Computed values

At the MACE-MPA-0 (machine-learned potential) level, ZnCd4SSeTe3 (Cm, monoclinic) (keeping the Mg4ZnSSeTe3 lattice) shows a lowest optical phonon at the zone centre (negative if imaginary) of 30.66 cm⁻¹.
At the PBEsol level, CrB-type tantalum monoboride ([100]–[010] shear strain: +3%) shows a lowest optical phonon at the zone centre (negative if imaginary) of 170.3 cm⁻¹.
At the r2SCAN level, Lu5C (R-3m, rhombohedral) shows a lowest optical phonon at the zone centre (negative if imaginary) of 23.41 cm⁻¹.
According to PBEsol, Cu2InGaSe2Te2 (C2) (+3% biaxial strain in the (001) plane, other dimensions held) has a lowest optical phonon at the zone centre (negative if imaginary) of 56.53 cm⁻¹.